Simulation summary

1. Fe2Pd3Zn (P4/mmm): HSEsol unit cell volume (Z = 1) 81.97 Å³
2. Hf3CuC2 (P6_3/mmc, hexagonal): r2SCAN meta-GGA unit cell volume (Z = 2) 173.0 Å³